Computed values

formula, symmetry, theory, energy above hull [meV/atom], cohesive energy [eV/atom], density [g/cm³], formation energy with spin-orbit coupling [eV/atom]
Cs2CoPt2Se4, Fmmm, r2SCAN+rVV10, 34, 4.05, 6.77, -0.744
Ba2EuPuO6, "P21/c, monoclinic", DFT (r2SCAN), 0.0, 5.83, 7.65, -3.223